Calculated properties

We ran r2SCAN on Mg2LaBiO6 [R3] (R3 site ordering, fraction of unlike pairs = 25%) and found that its energy relative to the R3 order with 100% unlike pairs is 39.65 meV/atom.